Calculated properties

With PET-OMAD-S (machine-learned potential), we obtain for AlMoPt6 (P4/mmm) a VRH shear modulus G of 94.62 GPa, a VRH Young's modulus of 252.3 GPa, an elastic stiffness constant C11 of 349.7 GPa, an elastic stiffness constant C12 of 210.1 GPa, an elastic stiffness constant C13 of 199.8 GPa and an elastic stiffness constant C33 of 348.9 GPa.